formula, space group, system, method, luminescence band width at 300 K for capture of an electron by the defect with charge 0 [eV]
SrB2O4, Pbcn, Be on B's site, r²SCAN with HSE06 band edges, 0.82